DFT results

## In2GaAlSb4 (#6)
DFT-LDA results
remark: without LO-TO splitting
maximum zone-center phonon frequency (no LO-TO splitting): 312 cm⁻¹